Calculations on CaNi2Sn2 (C2/m) with r2SCAN yield a field gradient Vzz (Ca) of -3.23 ×10²¹ V/m², a field gradient's asymmetry (Ca) of 0.70, a quadrupole coupling size (Ca) of 3.19 MHz, a highest NQR line (Ca) of 0.647 MHz, a field gradient Vzz (Ni) of -2.04 ×10²¹ V/m² and a field gradient's asymmetry (Ni) of 0.46.